DFT results

Task: estimate the vdW-DF3-opt2 result for HoMg3Au4 (Im-3m) (remark: 4f moments left out).
Answer: net magnetic moment 0.00 μB per atom

Task: estimate the r2SCAN+rVV10 result for 1T-germanium(II) iodide.
Answer: exfoliation energy 13.4 meV/Å²

Task: estimate the DFT (r2SCAN) result for U4BN3 (Pm-3m).
Answer: volume 15.4 Å³ per atom

Task: estimate the r2SCAN+rVV10 result for KGaCr2O8 (C2/m).
Answer: formation energy -1.99 eV per atom

Q: What does DFT-LDA give for L12 LaTl3 (Pm-3m)?
A: The volume is 26.4 Å³ per atom.

Q: What does DFT (PBEsol) give for a vanadium dopant on a Hf site in ordered Hf0.5Ti0.5S2 (Cmmm) (1 in 4)?
A: The substitution energy is 2.28 eV.

Task: estimate the DFT-LDA result for a nanosheet of ZrSSe (two layers, parallel, Se over Zr).
Answer: computed smallest direct gap 1.021 eV

Task: estimate the r2SCAN+U result for FeVSiO5 (C2/c).
Answer: density 3.97 g/cm³ and energy above competing phases 18 meV/atom

Q: What does r2SCAN+rVV10 give for KAuTe (Cmcm)?
A: The density is 5.63 g/cm³, the energy above competing phases is 40 meV/atom and the cohesive energy is 3.10 eV/atom.

Task: estimate the LAK result for ordered Mg0.5Zn0.5O (R3m) (remark: doubtful).
Answer: hole mass (harmonic mean over directions) 0.874 m_e

Q: What does SevenNet-0 (machine-learned potential) give for yttrium monoaluminate (YAlO3) (R32)?
A: The lowest optical phonon at the zone centre (negative if imaginary) is 144.4 cm⁻¹.

Q: What does DFT (r2SCAN) give for K2CuInP2 (Ibam)?
A: The density is 3.72 g/cm³, the energy above competing phases is 86 meV/atom and the cohesive energy is 2.85 eV/atom.

Q: What does HSE (32% exact exchange) with Kumagai-Oba charge correction give for the C impurity in Al40Ga8N48 strained by −1%?
A: The (+/−) depth is 1.53 eV and the optical ionisation energy is 3.15 eV.

Q: What does r2SCAN+rVV10, averaged at 300 K give for sodium cyanide (NaCN) (Imm2)?
A: The mean hole mass is 4.29 mₑ.

Q: What does DFT (r2SCAN) give for sodium lanthanum oxide (NaLaO2) (Fd-3m)?
A: The volume is 16.6 Å³ per atom.

Task: estimate the DFT (PBEsol) result for ordered Zn0.75Cd0.25Se (Cm).
Answer: bulk modulus 61 GPa

Q: What does r2SCAN+rVV10, harmonic give for PrPt4B (P6/mmm)?
A: The lowest optical phonon at Γ (negative if imaginary) by r2SCAN is 54 cm⁻¹, the highest phonon at Γ without the LO shift by r2SCAN is 573 cm⁻¹, the lowest phonon among the waves that double the cell (negative if imaginary) by r2SCAN is 33 cm⁻¹, the most imaginary phonon (negative, or 0 if there is none) by r2SCAN is 0 cm⁻¹, the top of the phonon spectrum by r2SCAN is 580 cm⁻¹ and the mean phonon frequency by r2SCAN is 174 cm⁻¹.

Task: estimate the r2SCAN+rVV10 result for BiF3 (P-3m1).
Answer: density 6.78 g/cm³ and cohesive energy 3.88 eV/atom
Measurements on BiF3 (cubic D03 type, Fm-3m) find a density of 8.73 g/cm³. Measurements on BiF3 (phase not stated) find a cohesive energy of 3.47 eV per atom (heats of formation).

Q: What does PBE, from the elastic constants give for CsHg4Bi3 (P4/mmm)?
A: The longitudinal sound speed of a polycrystal is 1.98 km/s, the shear sound speed of a polycrystal is 0.84 km/s and the Debye temperature from the elastic constants is 86 K.

Task: estimate the DFT (r2SCAN) result for ScInN2 (P4/mmm).
Answer: bulk modulus 198 GPa

Q: What does r2SCAN, harmonic give for Rb2SrBeI6 (Cmc21)?
A: The lowest optical phonon at Γ (negative if imaginary) by r2SCAN is 17 cm⁻¹, the highest phonon at Γ without the LO shift by r2SCAN is 450 cm⁻¹, the lowest phonon among the waves that double the cell (negative if imaginary) by r2SCAN is 14 cm⁻¹, the most imaginary phonon (negative, or 0 if there is none) by r2SCAN is 0 cm⁻¹, the top of the phonon spectrum by r2SCAN is 457 cm⁻¹ and the mean phonon frequency by r2SCAN is 100 cm⁻¹.

Q: What does DFT-LDA give for Cs2MoTlF6(110) surface (Fm-3m) (6.8 Å film)?
A: The largest spin moment on one atom is 2.460 μB.

Q: What does DFT (r2SCAN) give for elpasolite Cs2NaBiF6 (Fm-3m)?
A: The density is 5.30 g/cm³, the energy above competing phases is -17 meV/atom and the cohesive energy is 3.85 eV/atom.

Q: What does PBE+D3(BJ) give for a nanosheet of Ta2PdS6 (C2/m) (2 layers)?
A: The work function is 5.52 eV.

Task: estimate the DFT (PBE) result for TiAgIr2 (P4/mmm) (on the lattice of TiAgAl2).
Answer: lowest optical phonon at the zone centre (negative if imaginary) -60.81 cm⁻¹

Task: estimate the DFT (r2SCAN) result for Mn2Ni4GaSn (R-3m).
Answer: density 8.63 g/cm³, energy above competing phases 19 meV/atom, cohesive energy 4.20 eV/atom and states at Fermi level 0.50 per eV per atom

Q: What does DFT (PBE) give for Sr4V3O9 (Immm)?
A: The largest atomic moment is 0.93 μB, the magnetisation is 0.00 T, the size of the spin polarisation at Fermi level is 0.0 % and the lead of parallel spins over the best other order is -1 meV per magnetic atom.

Task: estimate the DFT (PBEsol) result for GaBP2 (R3m) (remark: doubtful).
Answer: mean electronic relative permittivity 10.67 and long-wavelength refractive index (mean over directions) 3.267

Q: What does DFT (r2SCAN) give for Y2Hf2O7 (P1)?
A: The net magnetic moment is 0.00 μB per atom.

Task: estimate the DFT (r2SCAN) result for K2AgSbS4 (I-4).
Answer: computed least direct gap 1.68 eV

Task: estimate the DFT (PBEsol) result for ordered GaP0.5As0.5 (R-3m) (on the lattice of Al2PAs).
Answer: density of states within about 0.2 eV of the Fermi level 0.448 states/eV per atom, mean Fermi velocity 8.420 10⁵ m/s, Drude plasma energy (mean over directions) 8.058 eV, Drude plasma energy (in the basal plane) 8.036 eV, Drude plasma energy (along c) 8.103 eV and resistivity times mean free path, ρλ (mean over directions) 8.033 10⁻¹⁶ Ω m²

Q: What does DFT (PBE) give for PtCuAl3 (P3m1)?
A: The volume is 15.8 Å³ per atom.